Simulation summary

ScMn2SiC in Cmcm / r²SCAN / unscreened Drude ħω_p 2.93 eV / unscreened plasma energy (minimum over polarisation directions) 2.42 eV / lowest volume plasmon energy E_p 18.85 eV / solar absorptance α_s (opaque) 49 % / visible transmittance T_vis at a film thickness of 10 nm 25 % / hyperbolic bandwidth 0.00 eV
Fe4CoRh3 in P4/mmm / r²SCAN / unscreened Drude ħω_p 5.35 eV / unscreened plasma energy (minimum over polarisation directions) 5.17 eV / solar absorptance α_s (opaque) 41 % / visible transmittance T_vis at a film thickness of 10 nm 17 % / hyperbolic bandwidth 0.00 eV / mean imaginary part of the interband dielectric function from 800 to 2500 nm 23
ScNiBN in P4/nmm / r²SCAN / unscreened Drude ħω_p 4.67 eV / unscreened plasma energy (minimum over polarisation directions) 4.47 eV / lowest volume plasmon energy E_p 5.63 eV / solar absorptance α_s (opaque) 53 % / visible transmittance T_vis at a film thickness of 10 nm 43 % / hyperbolic bandwidth 0.00 eV
Zr3CoNi in C2/m / r²SCAN / unscreened Drude ħω_p 2.76 eV / unscreened plasma energy (minimum over polarisation directions) 2.54 eV / lowest volume plasmon energy E_p 16.38 eV / negative of the ratio of the real to the imaginary part of the permittivity at 633 nm 0.24 / solar absorptance α_s (opaque) 36 % / visible transmittance T_vis at a film thickness of 10 nm 21 %
MnAgAuZn in F-43m / r²SCAN / unscreened Drude ħω_p 7.73 eV / negative of the ratio of the real to the imaginary part of the permittivity at 633 nm 2.6 / solar absorptance α_s (opaque) 23 % / visible transmittance T_vis at a film thickness of 10 nm 56 % / mean imaginary part of the interband dielectric function from 800 to 2500 nm 21
CaMg2In3 in P63/mmc / r²SCAN / unscreened Drude ħω_p 4.52 eV / unscreened plasma energy (minimum over polarisation directions) 3.70 eV / lowest volume plasmon energy E_p 11.28 eV / negative of the ratio of the real to the imaginary part of the permittivity at 633 nm 1.2 / solar absorptance α_s (opaque) 23 % / visible transmittance T_vis at a film thickness of 10 nm 19 %
UNi2Ru in P4/mmm / r²SCAN / unscreened Drude ħω_p 2.17 eV / lowest volume plasmon energy E_p 12.24 eV / solar absorptance α_s (opaque) 42 % / visible transmittance T_vis at a film thickness of 10 nm 15 % / hyperbolic bandwidth 0.00 eV / mean imaginary part of the interband dielectric function from 800 to 2500 nm 36
Sr2ZnGa4Ge3 in P-4m2 / r²SCAN / unscreened Drude ħω_p 5.12 eV / unscreened plasma energy (minimum over polarisation directions) 1.24 eV / lowest volume plasmon energy E_p 13.29 eV / negative of the ratio of the real to the imaginary part of the permittivity at 633 nm 0.00 / solar absorptance α_s (opaque) 37 % / visible transmittance T_vis at a film thickness of 10 nm 18 %
C15 SrAl2 / r²SCAN / unscreened Drude ħω_p 5.35 eV / lowest volume plasmon energy E_p 12.53 eV / negative of the ratio of the real to the imaginary part of the permittivity at 633 nm 0.49 / solar absorptance α_s (opaque) 35 % / visible transmittance T_vis at a film thickness of 10 nm 30 % / mean imaginary part of the interband dielectric function from 800 to 2500 nm 34
Ba3Pd2Ag in R-3c / r²SCAN / unscreened Drude ħω_p 3.21 eV / unscreened plasma energy (minimum over polarisation directions) 2.22 eV / lowest volume plasmon energy E_p 7.20 eV / negative of the ratio of the real to the imaginary part of the permittivity at 633 nm 0.16 / solar absorptance α_s (opaque) 54 % / visible transmittance T_vis at a film thickness of 10 nm 49 %
LaSn2Sb2 in Cmcm / r²SCAN+rVV10 / unscreened Drude ħω_p 4.07 eV / unscreened plasma energy (minimum over polarisation directions) 1.43 eV / lowest volume plasmon energy E_p 14.13 eV / negative of the ratio of the real to the imaginary part of the permittivity at 633 nm 0.19 / solar absorptance α_s (opaque) 34 % / visible transmittance T_vis at a film thickness of 10 nm 17 %
LuIrSi in Pnma / r²SCAN / unscreened Drude ħω_p 2.48 eV / unscreened plasma energy (minimum over polarisation directions) 1.96 eV / lowest volume plasmon energy E_p 19.09 eV / solar absorptance α_s (opaque) 54 % / visible transmittance T_vis at a film thickness of 10 nm 31 % / hyperbolic bandwidth 0.00 eV
CaNi6Sn6 in Immm / r²SCAN / unscreened Drude ħω_p 3.21 eV / unscreened plasma energy (minimum over polarisation directions) 2.54 eV / lowest volume plasmon energy E_p 15.34 eV / solar absorptance α_s (opaque) 46 % / visible transmittance T_vis at a film thickness of 10 nm 26 % / hyperbolic bandwidth 0.00 eV
La3ScSb2 in Immm / r²SCAN+rVV10 / unscreened Drude ħω_p 2.48 eV / unscreened plasma energy (minimum over polarisation directions) 1.83 eV / lowest volume plasmon energy E_p 13.27 eV / solar absorptance α_s (opaque) 54 % / visible transmittance T_vis at a film thickness of 10 nm 40 % / hyperbolic bandwidth 0.00 eV
ZrTaC in C2/m / r²SCAN / unscreened Drude ħω_p 3.40 eV / unscreened plasma energy (minimum over polarisation directions) 3.03 eV / lowest volume plasmon energy E_p 19.23 eV / solar absorptance α_s (opaque) 50 % / visible transmittance T_vis at a film thickness of 10 nm 27 % / hyperbolic bandwidth 0.00 eV
Mn2VGa in P4/mmm / r²SCAN / unscreened Drude ħω_p 3.77 eV / unscreened plasma energy (minimum over polarisation directions) 3.53 eV / lowest volume plasmon energy E_p 15.87 eV / solar absorptance α_s (opaque) 48 % / visible transmittance T_vis at a film thickness of 10 nm 23 % / hyperbolic bandwidth 0.00 eV
La3Cu4Ge4 in Immm / r²SCAN / unscreened Drude ħω_p 3.10 eV / unscreened plasma energy (minimum over polarisation directions) 2.45 eV / lowest volume plasmon energy E_p 14.26 eV / solar absorptance α_s (opaque) 50 % / visible transmittance T_vis at a film thickness of 10 nm 31 % / hyperbolic bandwidth 0.00 eV
Ta4NbGeB2 in I4/mcm / r²SCAN / unscreened Drude ħω_p 3.48 eV / unscreened plasma energy (minimum over polarisation directions) 3.37 eV / lowest volume plasmon energy E_p 22.03 eV / solar absorptance α_s (opaque) 46 % / visible transmittance T_vis at a film thickness of 10 nm 23 % / hyperbolic bandwidth 0.00 eV
cubic perovskite SrNbO3 in Pm-3m / r²SCAN / unscreened Drude ħω_p 4.81 eV / lowest volume plasmon energy E_p 2.24 eV / width Δ(ħω) of the transparency band above the plasmon 0.51 eV / negative of the ratio of the real to the imaginary part of the permittivity at 633 nm 5.3 / solar absorptance α_s (opaque) 34 % / visible transmittance T_vis at a film thickness of 10 nm 97 %
SrRh6Sn6 in Immm / r²SCAN / unscreened Drude ħω_p 4.07 eV / unscreened plasma energy (minimum over polarisation directions) 1.83 eV / lowest volume plasmon energy E_p 15.17 eV / solar absorptance α_s (opaque) 43 % / visible transmittance T_vis at a film thickness of 10 nm 28 % / hyperbolic bandwidth 0.65 eV
Y2ScRhPd2Sn3 in Amm2 / r²SCAN / unscreened Drude ħω_p 3.10 eV / unscreened plasma energy (minimum over polarisation directions) 1.84 eV / lowest volume plasmon energy E_p 14.39 eV / solar absorptance α_s (opaque) 49 % / visible transmittance T_vis at a film thickness of 10 nm 21 % / hyperbolic bandwidth 0.29 eV
Pd5AuAs2 in Immm / r²SCAN / unscreened Drude ħω_p 4.31 eV / unscreened plasma energy (minimum over polarisation directions) 3.83 eV / negative of the ratio of the real to the imaginary part of the permittivity at 633 nm 0.51 / solar absorptance α_s (opaque) 36 % / visible transmittance T_vis at a film thickness of 10 nm 32 % / hyperbolic bandwidth 0.00 eV
Sr2CaIn2Bi4 in C2/m / r²SCAN+rVV10 / unscreened Drude ħω_p 3.15 eV / unscreened plasma energy (minimum over polarisation directions) 1.42 eV / lowest volume plasmon energy E_p 11.21 eV / solar absorptance α_s (opaque) 54 % / visible transmittance T_vis at a film thickness of 10 nm 29 % / hyperbolic bandwidth 0.35 eV
Zr3NbAl2C2 in P3m1 / r²SCAN / unscreened Drude ħω_p 3.26 eV / unscreened plasma energy (minimum over polarisation directions) 2.53 eV / lowest volume plasmon energy E_p 17.30 eV / solar absorptance α_s (opaque) 49 % / visible transmittance T_vis at a film thickness of 10 nm 29 % / hyperbolic bandwidth 0.00 eV
Zn8Ga2Al in C2/m / r²SCAN / unscreened Drude ħω_p 8.10 eV / unscreened plasma energy (minimum over polarisation directions) 6.65 eV / lowest volume plasmon energy E_p 13.18 eV / negative of the ratio of the real to the imaginary part of the permittivity at 633 nm 0.76 / solar absorptance α_s (opaque) 20 % / visible transmittance T_vis at a film thickness of 10 nm 10 %
Sc8CTe4Se3 in R-3m / r²SCAN / unscreened Drude ħω_p 1.99 eV / unscreened plasma energy (minimum over polarisation directions) 1.45 eV / lowest volume plasmon energy E_p 17.39 eV / solar absorptance α_s (opaque) 59 % / visible transmittance T_vis at a film thickness of 10 nm 56 % / hyperbolic bandwidth 0.00 eV
Cu2AuSiS4 in I-42m / r²SCAN / unscreened Drude ħω_p 2.24 eV / unscreened plasma energy (minimum over polarisation directions) 1.90 eV / lowest volume plasmon energy E_p 18.46 eV / solar absorptance α_s (opaque) 74 % / visible transmittance T_vis at a film thickness of 10 nm 87 % / hyperbolic bandwidth 0.00 eV
SrAu6Ge2 in C2/m / r²SCAN / unscreened Drude ħω_p 4.74 eV / unscreened plasma energy (minimum over polarisation directions) 4.18 eV / lowest volume plasmon energy E_p 10.33 eV / negative of the ratio of the real to the imaginary part of the permittivity at 633 nm 0.43 / solar absorptance α_s (opaque) 36 % / visible transmittance T_vis at a film thickness of 10 nm 26 %
Sc3P2Te in P-3m1 / r²SCAN / unscreened Drude ħω_p 3.27 eV / unscreened plasma energy (minimum over polarisation directions) 1.46 eV / lowest volume plasmon energy E_p 17.40 eV / interband transition threshold 0.55 eV / solar absorptance α_s (opaque) 60 % / visible transmittance T_vis at a film thickness of 10 nm 44 %
Y2AgZnAs2O2 in P-4m2 / r²SCAN / unscreened Drude ħω_p 3.18 eV / unscreened plasma energy (minimum over polarisation directions) 0.47 eV / lowest volume plasmon energy E_p 1.66 eV / width Δ(ħω) of the transparency band above the plasmon 0.00 eV / solar absorptance α_s (opaque) 66 % / visible transmittance T_vis at a film thickness of 10 nm 87 %
Zr2PtZn16 in R3m / r²SCAN / unscreened Drude ħω_p 3.65 eV / unscreened plasma energy (minimum over polarisation directions) 3.52 eV / lowest volume plasmon energy E_p 13.66 eV / solar absorptance α_s (opaque) 42 % / visible transmittance T_vis at a film thickness of 10 nm 24 % / hyperbolic bandwidth 0.00 eV
CaAg2Ga4 in C2/m / r²SCAN / unscreened Drude ħω_p 5.42 eV / unscreened plasma energy (minimum over polarisation directions) 4.72 eV / lowest volume plasmon energy E_p 12.39 eV / negative of the ratio of the real to the imaginary part of the permittivity at 633 nm 0.41 / solar absorptance α_s (opaque) 30 % / visible transmittance T_vis at a film thickness of 10 nm 18 %